Calculated properties

[PBEsol] ordered SnS₀.₁Se₀.₁Te₀.₈ (No. 12): ⟨dNN⟩ (Sn site, 6-fold coordination) = 3.100 Å